First-principles data

Task: estimate the r²SCAN+rVV10 with HSE06 band edges result for R-3m CuGaO2(01-12) grown on F-43m InP(110), lattice match 2.
Answer: valence band offset Ev(CuGaO2) − Ev(InP) -0.127 eV and conduction band offset Ec(CuGaO2) − Ec(InP) 0.931 eV

Q: What does r²SCAN+rVV10 with HSE06 band edges give for R-3 CrCl3(0001) grown on P6_3/m Ba4Ta2O9(0001)?
A: The valence band offset Ev(CrCl3) − Ev(Ba4Ta2O9) is -2.31 eV and the conduction band offset Ec(CrCl3) − Ec(Ba4Ta2O9) is -4.00 eV.

Q: What does HSE06 hybrid DFT give for I-42d AgInS2(103) grown on I-42d CuGaSe2(103), lattice match 3 (remark: not checked against measurements)?
A: The valence band offset Ev(AgInS2) − Ev(CuGaSe2) is -0.66 eV and the conduction band offset Ec(AgInS2) − Ec(CuGaSe2) is -0.57 eV.

Task: estimate the r²SCAN+rVV10 with HSE06 band edges result for Pca2_1 HfO2(110) grown on F-43m ZnTe(110).
Answer: valence band offset Ev(HfO2) − Ev(ZnTe) -3.26 eV and conduction band offset Ec(HfO2) − Ec(ZnTe) 0.748 eV

Q: What does r²SCAN+rVV10 with HSE06 band edges give for Pmc2_1 AlInN2(100) [wurtzite (11-20)] grown on P4/nmm SrTiN2(001)?
A: The valence band offset Ev(AlInN2) − Ev(SrTiN2) is 0.430 eV and the conduction band offset Ec(AlInN2) − Ec(SrTiN2) is 1.03 eV.

Q: What does r²SCAN+rVV10 with HSE06 band edges give for P21/c LaVO4(010) on Fd-3m Si(111)?
A: The valence band offset Ev(LaVO4) − Ev(Si) is -3.67 eV and the conduction band offset Ec(LaVO4) − Ec(Si) is 0.330 eV.

Q: What does r²SCAN+rVV10 with HSE06 band edges give for R-3 SbI3(0001) grown on Fd-3m Si(111)?
A: The valence band offset Ev(SbI3) − Ev(Si) is -0.381 eV and the conduction band offset Ec(SbI3) − Ec(Si) is 0.693 eV.

Task: estimate the r²SCAN+rVV10 with HSE06 band edges result for P4/nmm LaOCl(001) grown on Fd-3m Si(110), lattice match 2.
Answer: valence band offset Ev(LaOCl) − Ev(Si) -3.63 eV and conduction band offset Ec(LaOCl) − Ec(Si) 0.855 eV

Q: What does r²SCAN+rVV10 with HSE06 band edges give for R-3m Ba2PCl(0001) grown on P6_3/mmc BaAgSb(0001), lattice match 3?
A: The valence band offset Ev(Ba2PCl) − Ev(BaAgSb) is -2.03 eV and the conduction band offset Ec(Ba2PCl) − Ec(BaAgSb) is -0.572 eV.

Q: What does r²SCAN+rVV10 with HSE06 band edges give for C2/m AlWO4(20-1) grown on P6_3/mmc MoS2(0001)?
A: The valence band offset Ev(AlWO4) − Ev(MoS2) is -1.55 eV and the conduction band offset Ec(AlWO4) − Ec(MoS2) is -0.67 eV.

Q: What does r²SCAN+rVV10 with HSE06 band edges give for Fm-3m SrF2(111) grown on P6_3/mmc WS2(0001)?
A: The valence band offset Ev(SrF2) − Ev(WS2) is -3.63 eV and the conduction band offset Ec(SrF2) − Ec(WS2) is 3.93 eV.

Q: What does r²SCAN+rVV10 with HSE06 band edges give for I-42d AgAlTe2(110) on P42/mnm GeO2(100)?
A: The valence band offset Ev(AgAlTe2) − Ev(GeO2) is 3.24 eV and the conduction band offset Ec(AgAlTe2) − Ec(GeO2) is 1.45 eV.